At the r2SCAN level, Sc₄PdZnGa₂ [#166] shows an absorption of a small sphere in water (400 to 700 nm) of 16 μm²/μm³ and an absorption of a small sphere in water (700 to 1350 nm) of 7.1 μm²/μm³.
According to r2SCAN, MgFe6P4 [P-6m2] has an absorption of a small sphere in water (400 to 700 nm) of 14 μm²/μm³ and an absorption of a small sphere in water (700 to 1350 nm) of 5.3 μm²/μm³.
At the r2SCAN level, CaMg₆Ga [#38] shows an absorption of a small sphere in water (400 to 700 nm) of 10 μm²/μm³ and an absorption of a small sphere in water (700 to 1350 nm) of 1.9 μm²/μm³.
At the r2SCAN level, Y₂RuGa [#123] shows an absorption of a small sphere in water (400 to 700 nm) of 15 μm²/μm³ and an absorption of a small sphere in water (700 to 1350 nm) of 5.8 μm²/μm³.
At the r2SCAN level, VMoRu2 [P4/mmm] shows an absorption of a small sphere in water (400 to 700 nm) of 7.0 μm²/μm³ and an absorption of a small sphere in water (700 to 1350 nm) of 2.2 μm²/μm³.
At the r2SCAN level, MgPt₂ [#141] shows an absorption of a small sphere in water (400 to 700 nm) of 16 μm²/μm³ and an absorption of a small sphere in water (700 to 1350 nm) of 3.6 μm²/μm³.
According to r2SCAN, Ba₆MgZn₅ [#65] has an absorption of a small sphere in water (400 to 700 nm) of 35 μm²/μm³ and an absorption of a small sphere in water (700 to 1350 nm) of 8.9 μm²/μm³.
According to r2SCAN, Hf₂RhGa₂ [#127] has an absorption of a small sphere in water (400 to 700 nm) of 12 μm²/μm³ and an absorption of a small sphere in water (700 to 1350 nm) of 5.5 μm²/μm³.